Calculated properties

Formula	Symmetry	Method	Spin-wave velocity along the fastest direction [km s⁻¹]
ZrInCoSe3	Cmcm	r2SCAN	17